r2SCAN run on rhombohedral titanium manganese hydride (TiMnH4) (space group R-3m, #166) finished: cell volume (hexagonal axes) = 129.1 Å³, number of atoms in the cell = 18
r2SCAN run on tetragonal ordered Ge0.5Sn0.5S0.25Te0.75 (space group P4/mmm, #123) finished: conventional cell volume (8 atoms) = 222.0 Å³
PBEsol run on Nb2C (space group Pnnm) finished: cell volume (Z = 2) = 82.11 Å³
MACE-MPA-0 (machine-learned potential) run on cubic intermetallic TaRhCo4 (space group F-43m, #216) finished: volume of the unit cell (24 atoms) = 299.5 Å³, volume per atom = 12.48 Å³